DFT results

BaNi4P2 in R-3m / r2SCAN / absorption of a small sphere in water (400 to 700 nm) 25 μm²/μm³ / absorption of a small sphere in water (700 to 1350 nm) 6.6 μm²/μm³
Y3ZnIn2 in P-3m1 / r2SCAN / absorption of a small sphere in water (400 to 700 nm) 14 μm²/μm³ / absorption of a small sphere in water (700 to 1350 nm) 3.6 μm²/μm³
orthorhombic Sr2Cu5Al5 in Pmmm / r2SCAN / absorption of a small sphere in water (400 to 700 nm) 18 μm²/μm³ / absorption of a small sphere in water (700 to 1350 nm) 6.6 μm²/μm³
MgZr2Ir5B2 in P4/mbm / r2SCAN / absorption of a small sphere in water (400 to 700 nm) 10 μm²/μm³ / absorption of a small sphere in water (700 to 1350 nm) 3.9 μm²/μm³
cubic Ta3Cu3N in Fd-3m / r2SCAN / absorption of a small sphere in water (400 to 700 nm) 16 μm²/μm³ / absorption of a small sphere in water (700 to 1350 nm) 5.4 μm²/μm³
NbCuZnAl in Pmmm / r2SCAN / absorption of a small sphere in water (400 to 700 nm) 12 μm²/μm³ / absorption of a small sphere in water (700 to 1350 nm) 8.5 μm²/μm³
monoclinic Ca2Ru2As2N in C2/m / r2SCAN / absorption of a small sphere in water (400 to 700 nm) 16 μm²/μm³ / absorption of a small sphere in water (700 to 1350 nm) 5.8 μm²/μm³
CrNi7 in Fm-3m / r2SCAN / absorption of a small sphere in water (400 to 700 nm) 16 μm²/μm³ / absorption of a small sphere in water (700 to 1350 nm) 3.4 μm²/μm³
tetragonal Hf3Fe2Ru in P4/mmm / r2SCAN / absorption of a small sphere in water (400 to 700 nm) 9.9 μm²/μm³ / absorption of a small sphere in water (700 to 1350 nm) 4.9 μm²/μm³
hexagonal Y2TeSe in P6_3/mmc / r2SCAN+rVV10 / absorption of a small sphere in water (400 to 700 nm) 34 μm²/μm³ / absorption of a small sphere in water (700 to 1350 nm) 7.9 μm²/μm³
tetragonal Ta5Mo4Pd in P4/mmm / r2SCAN / absorption of a small sphere in water (400 to 700 nm) 12 μm²/μm³ / absorption of a small sphere in water (700 to 1350 nm) 3.9 μm²/μm³
hexagonal VMoS4 in P-6m2 / r2SCAN+rVV10 / absorption of a small sphere in water (400 to 700 nm) 5.8 μm²/μm³ / absorption of a small sphere in water (700 to 1350 nm) 1.2 μm²/μm³
tetragonal La2ScZn3Ga4 in P-4m2 / r2SCAN / absorption of a small sphere in water (400 to 700 nm) 14 μm²/μm³ / absorption of a small sphere in water (700 to 1350 nm) 4.3 μm²/μm³
Sr2Ni5Ge4 in Fmmm / r2SCAN / absorption of a small sphere in water (400 to 700 nm) 22 μm²/μm³ / absorption of a small sphere in water (700 to 1350 nm) 8.4 μm²/μm³
Sc6Sb5Se in C2/m / r2SCAN / absorption of a small sphere in water (400 to 700 nm) 13 μm²/μm³ / absorption of a small sphere in water (700 to 1350 nm) 5.3 μm²/μm³
orthorhombic VNiPt in Imm2 / r2SCAN / absorption of a small sphere in water (400 to 700 nm) 7.1 μm²/μm³ / absorption of a small sphere in water (700 to 1350 nm) 3.1 μm²/μm³